At the r2SCAN level, Mn5Ni3As4 in Pm shows a volume of the conventional unit cell of 171.1 Å³ and a number of formula units Z of 1.
At the r2SCAN+rVV10 level, Bi₂MgI₂ in #166 shows a volume of the conventional unit cell (hexagonal axes) of 557.1 Å³ and a number of atoms in the cell of 15.
At the PBE level, AuCu3-type LaPd₃ shows a volume of the conventional unit cell (Z = 1) of 75.64 Å³.
At the r2SCAN level, HfClF₃ in #62 shows a volume of the conventional unit cell of 266.2 Å³ and a number of atoms in the cell of 20.
According to r2SCAN, NiPt₃Ge₄ in #6 has a volume of the conventional unit cell (Z = 1) of 125.4 Å³.
According to BEEF-vdW, Ta6AlSn in Pm-3 has a volume of the conventional unit cell (Z = 1) of 146.5 Å³.
At the PET-OMAD-S+D3(BJ) (machine-learned potential) level, As2SSe2 in R-3m shows a volume of the conventional unit cell (hexagonal axes, 15 atoms) of 305.0 Å³ and a volume per atom of 20.33 Å³.
At the PBE+D3 level, SnSi₃O₈ in #3 shows a volume of the conventional unit cell of 107.1 Å³ and a number of formula units Z of 1.
According to HSE06, CaPt₂BP in #107 has a volume of the conventional unit cell of 147.3 Å³ and a number of atoms in the cell of 10.
At the r2SCAN level, Cs₂Cd₆O₇ in #136 shows a volume of the conventional unit cell (Z = 2) of 504.9 Å³ and a volume per atom of 16.83 Å³.
At the r2SCAN+D4 level, Ba4SrO5 in I4/m shows a volume of the conventional unit cell of 406.4 Å³, a number of formula units Z of 2 and a volume per atom of 20.32 Å³.
According to r2SCAN+rVV10, K₂Ca₃O₄ in #166 has a volume of the conventional unit cell (hexagonal axes, Z = 3) of 506.0 Å³ and a volume per atom of 18.74 Å³.